Calculated properties

r2SCAN gives BaCuSi (Pnma) a unit-cell volume (12 atoms) of 316.9 Å³ and a volume per atom of 26.41 Å³.
MACE-MPA-0 (machine-learned potential) predicts that Pt2Ir2SiGe3 (Pm) has a conventional cell volume of 127.4 Å³ and a number of formula units Z of 1.